Formula	Space group	System	Functional	Bulk modulus [GPa]
ZnNi4Sc	No. 216	-	DFT-PBEsol	172
CBrN	No. 160	using the CIN cell parameters	DFT (LDA)	4
Mo3WNb	No. 12	-	DFT-r2SCAN	261
Zr4CaN5	No. 71	-	DFT-r2SCAN	230
TiK2TeO6	No. 163	-	r2SCAN+rVV10	82
AlTlPAs	No. 8	-	PET-OMat-S (machine-learned potential)	56
Zr2HfSc3	No. 59	-	DFT-r2SCAN	70
Ba2AuP	R3m	-	LC-ωPBE+SOC	25
ZnCaBa	No. 63	-	r2SCAN+rVV10	17
BaNb2O6	C2/m	-	MACE-MPA-0 (machine-learned potential)	76
Al5Cu5Sr2	No. 38	-	DFT-r2SCAN	75
Cs2HfO3	Cmce	-	r2SCAN+rVV10	31